Computed values

Task: estimate the r2SCAN with HSE06 band edges result for Sn vacancy in SnGeO4 (space group I41md) (in the growth that favours it most).
Answer: formation energy with Fermi level at valence band top (charge +3) 5.29 eV, formation energy with Fermi level at valence band top (charge +1) 6.67 eV, formation energy with Fermi level at valence band top (charge 0) 8.04 eV and formation energy with Fermi level at valence band top (charge -1) 10.21 eV

Q: What does r²SCAN give for Y3Ni2Ge2 (space group Immm, no. 71)?
A: The interband ε2 (0.5 eV) is 38, the interband ε2 (0.75 eV) is 32, the interband ε2 (1 eV) is 41, the interband ε2 (1.25 eV) is 26, the interband ε2 (1.5 eV) is 25 and the interband ε2 (2 eV) is 14.